Simulation summary

1. Mn3SiS2F6 (space group C2), 300 K: r2SCAN+U lattice thermal conductivity (a) 1.1 W/(m K), lattice thermal conductivity (b) 1.0 W/(m K), lattice thermal conductivity (c) 1.8 W/(m K)
2. Ca3Zn3Te2O12 (space group Ia-3d), Ca on Zn's site: r2SCAN with HSE06 band edges unpaired electrons (charge +1) 1, unpaired electrons (charge 0) 0.00
3. calcium pyrovanadate (space group C2/m), Mo atom occupying a vanadium lattice site: DD-RSH-CAM transition level above valence band (+1/-1) 4.45 eV, transition level below conduction band (+1/-1) 2.29 eV
4. titanium platinum arsenide Ti2PtAs2 (space group P63/mmc): r²SCAN colour CIELAB (L*) 76, colour CIELAB (a*) -3, colour CIELAB (b*) 10, colour CIELAB (C*) 10
5. Ba6Te3SeI2 (space group C2/m): r2SCAN+rVV10 plasma frequency 3.02 eV, rms Fermi velocity 6.47 ×10⁵ m/s, resistivity times mean free path 35.9 ×10⁻¹⁶ Ω m², lowest plasma frequency 2.78 eV, highest plasma frequency 3.15 eV, resistivity times mean free path along best axis 33.4 ×10⁻¹⁶ Ω m²
6. Mg14HfZn (space group P-6m2): r²SCAN nearest neighbours (Mg–Zn) 3.04 Å, nearest neighbours (Mg–Mg) 3.06 Å, nearest neighbours (Mg–Hf) 3.11 Å
7. Mn3AlB4 (space group Pmmm): OFR2 (remark: doubtful: it includes the strain energy of another functional's geometry) formation energy -0.4 eV per atom
8. intermetallic HfTaMnFe (space group F-43m): r²SCAN bulk modulus 216 GPa
9. yttrium(III) sulfide (space group Pnma), F atom occupying a S lattice site, crystallographic site 4c, frac. coords. [0.27, 0.25, 0.19]: DD-RSH-CAM transition level above valence band (+1/0) 1.64 eV, transition level below conduction band (+1/0) 0.02 eV
10. Sr2BiTaO6 (space group C2/m): r²SCAN mean electronic relative permittivity 4.995, long-wavelength refractive index (mean over directions) 2.235
11. intermetallic Mg6PtAg (space group R-3m): r²SCAN resistivity times mean free path along worst axis 12.3 ×10⁻¹⁶ Ω m²
12. ordered ZnTe0.125Se0.875 (space group F-43m), H at an interstitial site, at the chemical potential limit most favorable to the defect: r2SCAN with HSE06 band edges formation energy with Fermi level at valence band top (charge +1) 0.91 eV, formation energy with Fermi level at valence band top (charge 0) 2.77 eV, formation energy with Fermi level at valence band top (charge -1) 3.60 eV
13. barium silver tin sulfide BaAg2SnS4 (space group I222): r²SCAN band gap's slope at 300 K (by vibrations at a fixed lattice) -0.31 meV/K, band gap's zero point shift (by vibrations at a fixed lattice) -96 meV, band gap's shift at 300 K (by vibrations at a fixed lattice) -154 meV
14. cesium lanthanum uranium sulfide Cs2La2US6 (space group C2/m): r2SCAN+rVV10 mean Bader basin volume (Cs) 38.8 Å³, mean Bader basin volume (La) 21.6 Å³, mean Bader basin volume (U) 20.0 Å³, mean Bader basin volume (S) 35.0 Å³
15. C6H2Ag2N2O4 (space group P43): r2SCAN+rVV10 elastic constant (C16) -0.2 GPa
16. PdTe(10-10) (P63/mmc) grown on BaHfN2(001) (P4/nmm): r2SCAN+rVV10 (remark: this method failed a lab check: work of separation) work of separation 0.96 J/m²
17. barium ytterbium zinc oxide Ba5Yb8Zn4O21 (space group I4/m): r²SCAN largest spin moment within a sphere 0.92 μB, mean spin splitting in the top 1 eV of filled states 0.013 eV, mean spin splitting in the bottom 1 eV of empty states 0.006 eV, best other order less best altermagnet -0.1 meV per magnetic atom
18. Sc2Si2O7(110) (C2/m)/MoO3(100) (Pnma) heterojunction: r2SCAN+rVV10 with HSE06 band edges valence offset (film less substrate) 1.34 eV, conduction offset (film less substrate) 4.52 eV
19. AgReCl6 (space group C2/m): r2SCAN+rVV10 shifted to the HSE06 gap computed onset above band gap 0.11 eV, onset of direct absorption at 10 per μm 1.09 eV, direct absorption at 589 nm 5.3 per μm, efficiency of an ideal solar cell 0.5 μm thick by direct absorption 25.7 %
20. C14H19N3 (space group P21): r2SCAN+rVV10 elastic constant (C44) 2.4 GPa, elastic constant (C55) 3.2 GPa, elastic constant (C66) 4.2 GPa, elastic constant (C15) 0.4 GPa, elastic constant (C25) 1.0 GPa, elastic constant (C35) 1.1 GPa
21. C2H5KN3O3PS2 (space group P-1): HSE computed least direct gap 4.79 eV, computed band gap with spin-orbit coupling 4.70 eV
22. ordered Cd0.5Zn0.5O (space group Pna21), missing Zn atom: HSE transition level above valence band (+2/0) 0.67 eV, transition level below conduction band (+2/0) 0.93 eV, transition level above valence band (0/-1) 1.05 eV, transition level below conduction band (0/-1) 0.55 eV, transition level above valence band (-1/-2) 1.18 eV, transition level below conduction band (-1/-2) 0.42 eV
23. calcium selenide CaSe2 (space group Pna21): HSE electron effective mass 0.52 electron masses
24. iridium antimonide IrSb2 (space group Fm-3m): PET-MAD-S 1.6 (machine-learned potential) formation energy -0.1 eV per atom